Computed values

crystal  symmetry  system  theory  remark  result
BaCuCrTe3  P21/m  (010) surface, 4.2 Å film  PBEsol+DMFT  -  largest lasting magnetic moment of any d shell in the paramagnetic regime 3.668 Bohr magnetons; max. instantaneous d moment 3.858 Bohr magnetons
C14H26NiO6  P-1, #2  -  PBEsol+DMFT  -  largest lasting magnetic moment of any d shell in the paramagnetic regime 1.858 Bohr magnetons; max. instantaneous d moment 1.900 Bohr magnetons
LiLa2FeO6  R-3, #148  Ti at the Fe position, 1 in 4  PBEsol+DMFT  not the ground state  largest lasting magnetic moment of any d shell in the paramagnetic regime 2.792 Bohr magnetons; max. instantaneous d moment 3.071 Bohr magnetons
Nb2CoSb  P21/m  -  PBEsol+DMFT  -  largest lasting magnetic moment of any d shell in the paramagnetic regime 0.447 Bohr magnetons; max. instantaneous d moment 1.760 Bohr magnetons; quasiparticle mass renormalization 1.475
V2Co3Ni3  Pmmm, #47  -  PBEsol+DMFT  -  largest lasting magnetic moment of any d shell in the paramagnetic regime 0.248 Bohr magnetons; max. instantaneous d moment 1.879 Bohr magnetons; quasiparticle mass renormalization 1.560
TiIrAgAl6  P4mm, #99  -  PBEsol+DMFT  -  largest lasting magnetic moment of any d shell in the paramagnetic regime 0.180 Bohr magnetons; max. instantaneous d moment 1.692 Bohr magnetons; quasiparticle mass renormalization 1.082
Ba2RuRhGe2  P-4m2, #115  +0.5% uniaxial strain along [100]  PBEsol+DMFT  -  largest lasting magnetic moment of any d shell in the paramagnetic regime 0.063 Bohr magnetons; max. instantaneous d moment 1.430 Bohr magnetons; quasiparticle mass renormalization 1.042
Rb2NiCl5  I4mm  S substituting for Cl (site 2 of 2), 1 in 20  PBEsol+DMFT  -  largest lasting magnetic moment of any d shell in the paramagnetic regime 1.183 Bohr magnetons; max. instantaneous d moment 1.466 Bohr magnetons
Cu2Sb-type MnAlGe  P4/nmm  +2% biaxial strain in the (110) plane, other dimensions held  PBEsol+DMFT  -  largest lasting magnetic moment of any d shell in the paramagnetic regime 2.298 Bohr magnetons; max. instantaneous d moment 2.813 Bohr magnetons
VSi  P213, #198  -  PBEsol+DMFT  -  largest lasting magnetic moment of any d shell in the paramagnetic regime 0.142 Bohr magnetons; max. instantaneous d moment 1.869 Bohr magnetons; quasiparticle mass renormalization 1.244
GaNi2Al  Fm-3m, #225  -  PBEsol+DMFT  -  largest lasting magnetic moment of any d shell in the paramagnetic regime 0.037 Bohr magnetons; max. instantaneous d moment 0.941 Bohr magnetons; quasiparticle mass renormalization 1.176
B2 TiCo  Pm-3m  +1% biaxial strain in the (110) plane  PBEsol+DMFT  -  largest lasting magnetic moment of any d shell in the paramagnetic regime 0.501 Bohr magnetons; max. instantaneous d moment 1.626 Bohr magnetons; quasiparticle mass renormalization 1.727
CsVBr6  C2/m, #12  -  PBEsol+DMFT  -  largest lasting magnetic moment of any d shell in the paramagnetic regime 0.148 Bohr magnetons; max. instantaneous d moment 1.663 Bohr magnetons
Pt3NiS8  R-3m, #166  -  PBEsol+DMFT  -  largest lasting magnetic moment of any d shell in the paramagnetic regime 0.033 Bohr magnetons; max. instantaneous d moment 1.110 Bohr magnetons
SnMoSe4  Cm  -  PBEsol+DMFT  -  largest lasting magnetic moment of any d shell in the paramagnetic regime 0.163 Bohr magnetons; max. instantaneous d moment 1.801 Bohr magnetons; quasiparticle mass renormalization 1.088
MoSi2-type Ti2Pd  I4/mmm, #139  +2.25% shear strain between [100] and [001]  PBEsol+DMFT  -  largest lasting magnetic moment of any d shell in the paramagnetic regime 0.092 Bohr magnetons; max. instantaneous d moment 1.665 Bohr magnetons; quasiparticle mass renormalization 1.177
TiMnPdCd  Pmmm  +1.5% biaxial strain in the (010) plane  PBEsol+DMFT  -  largest lasting magnetic moment of any d shell in the paramagnetic regime 2.046 Bohr magnetons; max. instantaneous d moment 2.757 Bohr magnetons
Ti6Co5Ir  Immm, #71  -  PBEsol+DMFT  -  largest lasting magnetic moment of any d shell in the paramagnetic regime 0.535 Bohr magnetons; max. instantaneous d moment 1.617 Bohr magnetons; quasiparticle mass renormalization 1.661
FeRuGa  Amm2, #38  -  PBEsol+DMFT  -  largest lasting magnetic moment of any d shell in the paramagnetic regime 2.025 Bohr magnetons; max. instantaneous d moment 2.460 Bohr magnetons
Co2HfSi2  I4/mmm, #139  -  PBEsol+DMFT  -  largest lasting magnetic moment of any d shell in the paramagnetic regime 0.134 Bohr magnetons; max. instantaneous d moment 1.347 Bohr magnetons; quasiparticle mass renormalization 1.231
L12-ordered Ni3Co  -  -  PBEsol+DMFT  -  largest lasting magnetic moment of any d shell in the paramagnetic regime 1.418 Bohr magnetons; max. instantaneous d moment 1.796 Bohr magnetons; quasiparticle mass renormalization 3.170
La3Ni2O6  I4/mmm  at 8 GPa  PBEsol+DMFT  -  largest lasting magnetic moment of any d shell in the paramagnetic regime 1.203 Bohr magnetons; max. instantaneous d moment 1.505 Bohr magnetons
CsLi2RhCl6  R-3, #148  -  PBEsol+DMFT  -  largest lasting magnetic moment of any d shell in the paramagnetic regime 0.040 Bohr magnetons; max. instantaneous d moment 1.081 Bohr magnetons
TaNb2WO6  R3, #146  -  PBEsol+DMFT  -  largest lasting magnetic moment of any d shell in the paramagnetic regime 0.336 Bohr magnetons; max. instantaneous d moment 1.579 Bohr magnetons; quasiparticle mass renormalization 1.151